When Cl substituting for Te (site 1 of 2) in Cd7S2Se3Te2 (space group Cm) (1 in 6) is calculated with DFT (PBEsol), the calculated gap between filled and empty levels is 0.000 eV.

When Ge substituting for In (site 2 of 3) in In3PAs2 (space group P21) (1 in 12) is calculated with vdW-DF2, the calculated gap between filled and empty levels is 0.000 eV.

We ran DFT (PBEsol) on Mg2Li4SiGe (space group Cmm2) and found that its calculated gap between filled and empty levels is 0.032 eV.

When Bi6Sb6O6AsS11 (space group Cmm2) is calculated with HSE06+D3(BJ), the calculated gap between filled and empty levels is 0.000 eV.

When Bi incorporated on the Te sublattice (site 2 of 2) in ordered CdS0.25Te0.75 (space group Pmm2) (1 in 12) is calculated with DFT (PBEsol), the calculated gap between filled and empty levels is 0.000 eV.

We ran DD-r2SCANH on a neutral Tl-on-Ba antisite defect in NbTlBa2O6 (space group R-3) (30-atom cell) and found that its calculated gap between filled and empty levels is 1.301 eV, its net spin moment of the cell is 1 μB and its largest spin moment on one atom is 0.319 μB.

When Ga2Al4N3P3 (space group Cm) is calculated with DFT-LDA, the calculated gap between filled and empty levels is 0.154 eV.

We ran DFT (PBEsol) on a Ti substitutional in BC8 silicon (1 in 64) and found that its calculated gap between filled and empty levels is 0.000 eV.

When neutral interstitial H in Cs5HF4 (space group I4/m) (30-atom cell) is calculated with DD-RSH-CAM, the calculated gap between filled and empty levels is 3.271 eV, the net spin moment of the cell is 1 μB and the largest spin moment on one atom is 0.035 μB.

We ran BLYP on Al incorporated on the Si sublattice in Ge5Si (space group P31m) (1 in 6) and found that its calculated gap between filled and empty levels is 0.000 eV.

When In incorporated on the Hg sublattice (site 8 of 8) in Hg8Cd2S5Se5 (space group Cm) (1 in 16) is calculated with vdW-DF2, the calculated gap between filled and empty levels is 0.000 eV.

When HfSeTe (space group I-4m2) is calculated with DFT (r2SCAN), the calculated gap between filled and empty levels is 0.041 eV.

We ran DFT (PBEsol) on In incorporated on the Pb sublattice (site 3 of 8) in ordered PbS0.625Se0.375 (space group P1) (1 in 16) and found that its calculated gap between filled and empty levels is 0.000 eV and its calculated widest gap near the Fermi level is 0.201 eV.

We ran hybrid DFT (HSE06) on neutral interstitial U in Cd2UO5 (space group C2/c) (32-atom cell) and found that its calculated gap between filled and empty levels is 1.142 eV, its net spin moment of the cell is 6 μB and its largest spin moment on one atom is 1.768 μB.

We ran hybrid DFT (HSE06) on Re incorporated on the Ga sublattice in delafossite copper gallium oxide (7.69% Re) and found that its calculated gap between filled and empty levels is 0.319 eV, its net spin moment of the cell is 2 μB and its largest spin moment on one atom is 1.852 μB.

When S substituting for As (site 3 of 5) in In4Al4As5Sb3 (space group Cm) (1 in 10) is calculated with OFR2, the calculated gap between filled and empty levels is 0.000 eV.

We ran hybrid DFT (HSE06) on Cd substituting for Mn in MnFe2Al (space group I4/mmm) (1 in 8) and found that its calculated gap between filled and empty levels is 0.000 eV, its net spin moment of the cell is 31 μB and its largest spin moment on one atom is 3.865 μB.

When Sb incorporated on the P sublattice in HgAsP (space group P3m1) (1 in 9) is calculated with DFT-LDA, the calculated gap between filled and empty levels is 0.000 eV.

When CuRb2F5 (space group P4/mmm) is calculated with HISS, the calculated gap between filled and empty levels is 4.544 eV and the largest spin moment on one atom is 1.327 μB.

When a neutral Sb interstitial in YZnSbO (space group P4/nmm) (32-atom cell) is calculated with hybrid DFT (HSE06), the calculated gap between filled and empty levels is 0.000 eV.

We ran PBEsol+D3(BJ) on neutral interstitial In in GaIn5As3Sb3 (space group P3m1) (36-atom cell) and found that its calculated gap between filled and empty levels is 0.000 eV.

We ran hybrid DFT (HSE06) on In5GaAs4Sb2 (space group P3m1) and found that its calculated gap between filled and empty levels is 0.025 eV.

We ran hybrid DFT (HSE06) on W incorporated on the vanadium sublattice in Al2VB2O7 (space group R32) (1 in 4) and found that its calculated gap between filled and empty levels is 1.581 eV, its net spin moment of the cell is 11 μB and its largest spin moment on one atom is 2.665 μB.

We ran AM05 on a neutral missing As atom (site 3 of 3) in Al4InP2As3 (space group Cm) (30-atom cell) and found that its calculated gap between filled and empty levels is 0.000 eV.